Simulation summary

Q: What does r2SCAN give for HfPd (space group Pnma)?
A: The unit-cell volume (8 atoms) is 148.0 Å³.

Task: estimate the SevenNet-0 (machine-learned potential) result for Co5Ru2 (space group C2/m).
Answer: unit-cell volume 162.2 Å³ and number of atoms in the cell 14

Task: estimate the LDA result for Ga4Al4P3N5 (space group I-42m).
Answer: unit-cell volume 433.6 Å³ and number of atoms in the cell 32

Task: estimate the r2SCAN result for wurtzite CdTe.
Answer: unit-cell volume 141.2 Å³, number of atoms in the cell 4 and volume per atom 35.29 Å³